First-principles data

Formula  Symmetry  Theory  Result
orthorhombic AgAuLa2  Pmn2_1, orthorhombic  SevenNet-l3i5 (machine-learned potential)  unit cell volume 228.8 Å³; number of atoms in the cell 8; volume per atom 28.60 Å³
trigonal LaNO2Sc2  P-3m1, trigonal  DFT-PBEsol  volume of the conventional unit cell 75.29 Å³; number of atoms in the cell 6
monoclinic PSe3Si2Y6  C2/m, monoclinic  DFT-r2SCAN  cell volume V (Z = 2) 586.1 Å³
trigonal CNRe5  P-3m1, trigonal  DFT-r2SCAN  cell volume (Z = 2) 167.2 Å³